Calculations on p-type conduction in tetragonal K2PbP4O12 (I-4) with HSE06 with spin–orbit coupling yield a maximum PF/τ at 300 K of 4.6 ×10¹⁰ W/(m K² s), a maximum PF/τ at 600 K of 11 ×10¹⁰ W/(m K² s) and a maximum PF/τ at 900 K of 13 ×10¹⁰ W/(m K² s).

With HSE06 with spin–orbit coupling, we obtain for p-type conduction in trigonal RbAl(SO4)2 (rubidium aluminium sulfate) (P-3m1) a maximum PF/τ at 300 K of 33 ×10¹⁰ W/(m K² s), a maximum PF/τ at 600 K of 41 ×10¹⁰ W/(m K² s) and a maximum PF/τ at 900 K of 40 ×10¹⁰ W/(m K² s).

Calculations on n-type conduction in rhombohedral Bi2Se2S (R3m) with r2SCAN with spin–orbit coupling (remark: The undoped crystal's own electrons and holes change the coefficient by 10 μV/K or more up to 10¹⁹ per cm³ at 600 K and up to 10¹⁹ at 900 K, and the second set's often at heavier doping and lower temperature too. Those values hang on the gap, and on giving electrons and holes the same relaxation time. r2SCAN usually makes a gap too narrow. HSE06 gives these bands a gap of 0.38 eV) yield a maximum PF/τ at 300 K of 2.1 ×10¹⁰ W/(m K² s), a maximum PF/τ at 600 K of 6.9 ×10¹⁰ W/(m K² s) and a maximum PF/τ at 900 K of 12 ×10¹⁰ W/(m K² s).

With HSE06 with spin–orbit coupling, we obtain for n-type conduction in cubic Tl3TaS4 (I-43m) a maximum PF/τ at 300 K of 4.8 ×10¹⁰ W/(m K² s), a maximum PF/τ at 600 K of 19 ×10¹⁰ W/(m K² s) and a maximum PF/τ at 900 K of 34 ×10¹⁰ W/(m K² s).

Calculations on holes in LiZnN (F-43m) with r2SCAN with spin–orbit coupling (remark: The undoped crystal's own electrons and holes change the coefficient by 10 μV/K or more up to 10¹⁸ per cm³ at 900 K, and the second set's often at heavier doping and lower temperature too. Those values hang on the gap, and on giving electrons and holes the same relaxation time. r2SCAN usually makes a gap too narrow. HSE06 gives these bands a gap of 1.90 eV) yield a maximum PF/τ at 300 K of 19 ×10¹⁰ W/(m K² s), a maximum PF/τ at 600 K of 53 ×10¹⁰ W/(m K² s) and a maximum PF/τ at 900 K of 90 ×10¹⁰ W/(m K² s).

Calculations on p-type conduction in beta-hafnium nitride bromide (R-3m) with HSE06 with spin–orbit coupling yield a maximum PF/τ at 300 K of 5.0 ×10¹⁰ W/(m K² s), a maximum PF/τ at 600 K of 12 ×10¹⁰ W/(m K² s) and a maximum PF/τ at 900 K of 18 ×10¹⁰ W/(m K² s).

Calculations on n-type conduction in orthorhombic BaCaMgSb2 (Cmc21) with HSE06 with spin–orbit coupling yield a (PF/τ)_max (600 K, abs(S) ≥ 100 μV/K) of 9.6 ×10¹⁰ W/(m K² s) and a (PF/τ)_max (900 K, abs(S) ≥ 100 μV/K) of 19 ×10¹⁰ W/(m K² s).

Calculations on n-type conduction in tetragonal Mg2ZnN2 (I4/mmm) with r2SCAN with spin–orbit coupling (remark: The undoped crystal's own electrons and holes change the coefficient by 10 μV/K or more up to 10¹⁸ per cm³ at 600 K and up to 10¹⁹ at 900 K, and the second set's often at heavier doping and lower temperature too. Those values hang on the gap, and on giving electrons and holes the same relaxation time. r2SCAN usually makes a gap too narrow. HSE06 gives these bands a gap of 1.33 eV) yield a maximum PF/τ at 300 K of 12 ×10¹⁰ W/(m K² s), a maximum PF/τ at 600 K of 32 ×10¹⁰ W/(m K² s) and a maximum PF/τ at 900 K of 55 ×10¹⁰ W/(m K² s).

With r2SCAN with spin–orbit coupling, we obtain for p-type conduction in hexagonal CaCuAs (P63/mmc) (remark: The undoped crystal's own electrons and holes change the coefficient by 10 μV/K or more up to 10¹⁹ per cm³ at 300 K, up to 10¹⁹ at 600 K and up to 10²⁰ at 900 K, and the second set's often at heavier doping and lower temperature too. Those values hang on the gap, and on giving electrons and holes the same relaxation time. r2SCAN usually makes a gap too narrow. HSE06 gives these bands a gap of 0.48 eV) a (PF/τ)_max (300 K, abs(S) ≥ 100 μV/K) of 4.1 ×10¹⁰ W/(m K² s), a (PF/τ)_max (600 K, abs(S) ≥ 100 μV/K) of 12 ×10¹⁰ W/(m K² s) and a (PF/τ)_max (900 K, abs(S) ≥ 100 μV/K) of 21 ×10¹⁰ W/(m K² s).

With HSE06 with spin–orbit coupling, we obtain for electrons in SbAsSe3 (P21/m) a maximum PF/τ at 300 K of 11 ×10¹⁰ W/(m K² s), a maximum PF/τ at 600 K of 31 ×10¹⁰ W/(m K² s) and a maximum PF/τ at 900 K of 49 ×10¹⁰ W/(m K² s).

With r2SCAN with spin–orbit coupling, we obtain for holes in SrCaAl2Si2N6 (P1) a maximum PF/τ at 300 K of 7.2 ×10¹⁰ W/(m K² s), a maximum PF/τ at 600 K of 17 ×10¹⁰ W/(m K² s) and a maximum PF/τ at 900 K of 27 ×10¹⁰ W/(m K² s).

Calculations on n-type conduction in monoclinic Hf(SeO3)2 (hafnium selenite) (P21/c) with HSE06 with spin–orbit coupling yield a (PF/τ)_max (300 K, abs(S) ≥ 100 μV/K) of 8.2 ×10¹⁰ W/(m K² s).

With r2SCAN with spin–orbit coupling, we obtain for p-type conduction in monoclinic Y7ScO12 (C2/c) (remark: The holes are so heavy that they may hop rather than move in bands, which the calculation assumes) a maximum PF/τ at 300 K of 13 ×10¹⁰ W/(m K² s), a maximum PF/τ at 600 K of 15 ×10¹⁰ W/(m K² s) and a maximum PF/τ at 900 K of 15 ×10¹⁰ W/(m K² s).

Calculations on p-type conduction in triclinic C2H3KN8O2 (P-1) with HSE06 with spin–orbit coupling (remark: The holes are so heavy that they may hop rather than move in bands, which the calculation assumes) yield a maximum PF/τ at 300 K of 3.5 ×10¹⁰ W/(m K² s), a maximum PF/τ at 600 K of 3.4 ×10¹⁰ W/(m K² s) and a maximum PF/τ at 900 K of 2.9 ×10¹⁰ W/(m K² s).

Calculations on n-type conduction in tetragonal tungsten disilicide with r2SCAN with spin–orbit coupling (remark: The undoped crystal's own electrons and holes change the coefficient by 10 μV/K or more up to 10²¹ per cm³ at 300 K, up to 10²¹ at 600 K and up to 10²¹ at 900 K, and the second set's often at heavier doping and lower temperature too. Those values hang on the overlap, and on giving electrons and holes the same relaxation time. HSE06 gives these bands no gap) yield a maximum PF/τ at 300 K of 0.023 ×10¹⁰ W/(m K² s), a maximum PF/τ at 600 K of 0.23 ×10¹⁰ W/(m K² s) and a maximum PF/τ at 900 K of 1.4 ×10¹⁰ W/(m K² s).

With r2SCAN with spin–orbit coupling, we obtain for n-type conduction in trigonal ordered K1.5Na0.5PO3F (P-3m1) a maximum PF/τ at 300 K of 3.1 ×10¹⁰ W/(m K² s), a maximum PF/τ at 600 K of 8.5 ×10¹⁰ W/(m K² s) and a maximum PF/τ at 900 K of 16 ×10¹⁰ W/(m K² s).